We ran r²SCAN+SOC on Fe4GaTa3 (R-3m) and found that its magnetic anisotropy constant is 2.70 MJ/m³ and its magnetic anisotropy energy is 0.46 meV per magnetic atom.

When Bi4Th3 (I-43d) is calculated with r²SCAN+rVV10, the calculated least direct gap is 0.48 eV and the calculated band gap with spin-orbit coupling is 0.00 eV.

When Ge2Ir2MgY (P-3m1) is calculated with r²SCAN (remark: without LO-TO splitting), the top optical phonon is 344 cm⁻¹.

When AlAs4Ba4 (P42/nmc) is calculated with r²SCAN+rVV10, the interband ε2 (3 eV) is 5.5 and the interband ε2 (5 eV) is 8.3.

When BaO4Sc2 (Pnma) is calculated with r²SCAN, the elastic constant (C44) is 75.1 GPa, the elastic constant (C55) is 81.3 GPa and the elastic constant (C66) is 72.1 GPa.

We ran r²SCAN+rVV10 shifted to the HSE06 gap on K2NpSe4Sr (P2/m) and found that its calculated onset above band gap is 0.14 eV, its onset of direct absorption at 10 per μm is 2.60 eV, its direct absorption at 589 nm is 0.00 per μm and its efficiency of an ideal solar cell 0.5 μm thick by direct absorption is 15.4 %.

We ran r²SCAN on FeNiSb2Ti2 (R3m) and found that its shear modulus is 80.1 GPa, its Young's modulus is 203 GPa, its Poisson ratio is 0.27, its density is 7.40 g/cm³, its hydrostatic bulk modulus is 147 GPa and its universal anisotropy index is 0.06.

In the lab, KClO4 (Pnma) shows a formation enthalpy of -432.8 kJ/mol (298.15 K). We ran HSEsol on KClO4 (Pnma) and found that its energy of formation is -0.73 eV per atom.

As measured, unstrained SrO (NaCl type, Fm-3m) has a smallest direct gap of 5.79 eV (single crystal, 2 K, direct gap at X point). When strontium oxide (P63/mmc) (fixed BaO cell) is calculated with vdW-DF2, the calculated smallest direct gap is 1.700 eV.

When La2PdZn3 (Pmm2) is calculated with r²SCAN, the nearest neighbours (Zn–Zn) is 2.56 Å, the nearest neighbours (Pd–Zn) is 2.65 Å, the nearest neighbours (La–Pd) is 3.18 Å and the nearest neighbours (La–Zn) is 3.18 Å.

When AsNbTe (Immm) is calculated with r²SCAN, the elastic constant (C44) is 54.5 GPa, the elastic constant (C55) is 86.1 GPa and the elastic constant (C66) is 53.6 GPa.

When Cs2La2Se6Zr (C2/m) is calculated with r²SCAN+rVV10 shifted to the HSE06 gap, the calculated onset above band gap is 0.42 eV, the onset of direct absorption at 10 per μm is 3.08 eV, the direct absorption at 589 nm is 0.00 per μm and the efficiency of an ideal solar cell 0.5 μm thick by direct absorption is 4.6 %.

When Cl6KLiSe (P312) is calculated with r²SCAN+rVV10, the mean electron mass is 2.70 electron masses.

When tin(IV) sulfate (P21/c) is calculated with HSE06, the calculated least direct gap is 4.97 eV, the calculated band gap with spin-orbit coupling is 4.91 eV and the calculated least direct gap with spin-orbit coupling is 4.97 eV.

We ran r²SCAN on MnIrBr6 (R-3) and found that its volume is 25.7 Å³ per atom.

When La2Ce3AcN6 (C2/m) is calculated with r²SCAN, the resistivity times mean free path along worst axis is 42.2 ×10⁻¹⁶ Ω m².

We ran r²SCAN+rVV10 on Na4P2Zn (R-3m) and found that its mean electron mass is 0.25 electron masses.

When the Ti0.6Si0.4O1.71N0.19/4H-SiC interface is calculated with r²SCAN with hybrid band edges (remark: a learned potential made the glass; this method failed a lab check: barrier for electrons), the electron barrier is 0.144 eV.

We ran DD-RSH-CAM on Ta vacancy in Rb2CuTaSe4 (Fddd) (remark: further charges may be stable) and found that its transition level above valence band (+2/+1) is 0.45 eV, its transition level below conduction band (+2/+1) is 3.38 eV, its transition level above valence band (+1/0) is 1.83 eV, its transition level below conduction band (+1/0) is 2.00 eV, its transition level above valence band (0/-1) is 2.03 eV and its transition level below conduction band (0/-1) is 1.80 eV.

In experiments on ZnS (phase not stated), the thermal conductivity is 0.27 W/(cm K) (300 K, pulse method). When zinc sulphide (P3m1) (300 K) is calculated with r²SCAN, the lattice thermal conductivity is 25 W/(m K), the isotopically pure lattice thermal conductivity is 28 W/(m K), the lattice thermal conductivity in 100 nm grains is 9.1 W/(m K), the lattice thermal diffusivity is 13 mm²/s, the isochoric heat capacity is 1.91 MJ/(m³ K) and the heat capacity weighted anharmonic linewidth percent of frequency is 1.8.

We ran PBEsol on BiCoInNi3 (P-6m2) (remark: without LO-TO splitting) and found that its top optical phonon is 243 cm⁻¹.

When CoGeNS2 (Pmn21) is calculated with r²SCAN+rVV10, the energy of formation is -0.30 eV per atom.

When V3Rh2Ir3 (Immm) is calculated with r²SCAN, the states at the Fermi level is 0.76 per eV per atom.

We ran r²SCAN on LiScP2O7 (P21) and found that its largest shear thickness coupling k2 is 0.5 %, its largest clamped film e31f is 0.21 C/m² and its largest harvesting figure is 0.76 GPa.

We ran r²SCAN+rVV10 on AsBa6Bi2P (P21/c) and found that its mean Bader charge (Ba) is 1.27 e, its mean Bader charge (Bi) is -1.88 e, its mean Bader charge (As) is -1.92 e and its mean Bader charge (P) is -1.94 e.

We ran r²SCAN on Hg3S3SeZn (R3m) and found that its energy of formation is -0.38 eV per atom.

We ran r²SCAN on Mg4Se2Te3Zn (R3m) and found that its hole mass (harmonic mean over directions) is 0.517 m_e.

When Cd5Na3 (I-4m2) is calculated with r²SCAN+rVV10, the bulk modulus is 34 GPa.

When a substitutional Li impurity at the Zn site in SSeZn2 (P3m1) (1a site (0, 0, 0), most favorable growth conditions for the defect) is calculated with r²SCAN with HSE06 band edges, the formation energy with Fermi level at valence band top (charge +1) is 1.65 eV, the formation energy with Fermi level at valence band top (charge 0) is 0.90 eV and the formation energy with Fermi level at valence band top (charge -1) is 1.02 eV.

When Sr3Au2Zn2P4 (P-3m1) is calculated with r²SCAN, the absorption of a small sphere in water (400 to 700 nm) is 8.0 μm²/μm³ and the absorption of a small sphere in water (700 to 1350 nm) is 2.0 μm²/μm³.

When the (1-10) surface of Mn3Fe (P1) is calculated with r²SCAN, the surface energy is 1.87 J/m².

When electrons in NaAuTe (P63/mmc) is calculated with r²SCAN+SOC (remark: The undoped crystal's own electrons and holes change the coefficient by 10 μV/K or more up to 10¹⁹ per cm³ at 300 K, up to 10²⁰ at 600 K and up to 10²⁰ at 900 K, and the second set's often at heavier doping and lower temperature too. Those values hang on the overlap, and on giving electrons and holes the same relaxation time. r2SCAN can close a real gap), the Seebeck coefficient at 900 K (doping 1e+18 per cm³) is -45 μV/K, the Seebeck coefficient at 900 K (doping 1e+19 per cm³) is -49 μV/K and the Seebeck coefficient at 900 K (doping 1e+20 per cm³) is -70 μV/K.